| crystal | functional | result |
|---|---|---|
| LaScO3 (001)–Na (110) interface | r²SCAN+rVV10 | spacing 2.09 Å |
| monolayer WSe2 on TaN(100) | r²SCAN+rVV10 | spacing 2.88 Å; work function of the contact 3.12 eV; change of vacuum level on adding the sheet 0.814 eV |